First-principles data

Sr3H5Cl [Cmcm] by DFT-r2SCAN -> electron density of states mass 1.6 m_e, effective density of conduction states at 300 K 5.2e+19 per cm³, distance to the next conduction band 0.31 eV, hole mass 0.79 m_e, hole density of states mass 1.4 m_e, effective density of valence states at 300 K 4.2e+19 per cm³
MnTi2Se2S2 [C2/m] by DFT-HSE06 -> calculated band gap 0.53 eV
Ca2CoAl4Ge2 [I4/mmm] by DFT-r2SCAN -> field gradient Vzz (Ca) 1.06 ×10²¹ V/m², field gradient's asymmetry (Ca) 0.00, quadrupole coupling size (Ca) 1.05 MHz, highest NQR line (Ca) 0.224 MHz, field gradient Vzz (Co) -0.95 ×10²¹ V/m², field gradient's asymmetry (Co) 0.00
Ca2OsO6 (calcium osmium oxide) [P4_2/mnm] by r2SCAN + SOC -> valence spin splitting 0.00 meV, valence spin splitting coefficient α 0.00 eV Å, conduction spin splitting 0.00 meV, conduction spin splitting coefficient α 0.00 eV Å